Simulation summary

r²SCAN run on NASICON-type NaHf2(AsO4)3, neutral point defect v_{Hf}, Hf-rich growth conditions finished: variation of the total magnetic moment = 0.0 μB
r²SCAN+rVV10 run on ordered Mg0.75Cd0.25Te [P-43m, #215], neutral point defect v_{Mg}, Mg-rich growth conditions finished: variation of the total magnetic moment = 0.0 μB